monoclinic AuInBi in C2/m / r²SCAN+rVV10 / quadrupole coupling size (Bi): 70.8 MHz / highest NQR line (Bi): 11.8 MHz